First-principles data

| compound | space group | theory | result |
|---|---|---|---|
| monoclinic BiTe$_2$ | C2/m, monoclinic | rVV10 | unit-cell volume 873.7 Å³; number of atoms in the cell 24 |
| CaAlBiO | P63mc | r2SCAN | cell volume V (Z = 2) 180.6 Å³ |
| Y3C2 | R-3m | optB88-vdW | volume of the conventional unit cell (hexagonal axes, Z = 3) 315.4 Å³ |
| hcp Pd | P63/mmc | GFN1-xTB (tight binding) | unit cell volume 31.74 Å³; number of atoms in the cell 2; volume per atom 15.87 Å³ |
| monoclinic Rh$_5$Ge | C2/m, monoclinic | MACE-MPA-0 (machine-learned potential) | unit cell volume 169.2 Å³; number of atoms in the cell 12 |
| monoclinic Ca$_2$AgAuO$_4$ | C2/m, monoclinic | CAM-B3LYP | volume of the unit cell (Z = 2) 222.9 Å³; volume per atom 13.93 Å³ |
| monoclinic CsRbMg$_3$SiAs$_4$ | P2, monoclinic | PET-OMat-S (machine-learned potential) | unit cell volume (Z = 1) 286.8 Å³; volume per atom 28.68 Å³ |
| monoclinic Ga$_2$BNP$_2$ | Cm, monoclinic | PET-MAD-S 1.6 (machine-learned potential) | cell volume V 168.6 Å³; number of formula units Z 2 |
| orthorhombic Sc$_2$GaB$_2$ | Cmmm, orthorhombic | r2SCAN | cell volume 132.9 Å³; number of formula units Z 2 |
| cubic Hf$_3$Ni$_3$Sb$_4$ | I-43d, cubic | optB88-vdW | volume of the conventional unit cell 752.0 Å³; number of formula units Z 4 |
| trigonal Li$_2$SrCaSb$_2$ | P-3m1, trigonal | PBEsol | conventional cell volume 152.4 Å³; number of atoms in the cell 6 |
| tetragonal AgTcO$_4$ | I4$_1$/a, tetragonal | SevenNet-0 (machine-learned potential) | volume of the conventional unit cell (Z = 4) 351.3 Å³ |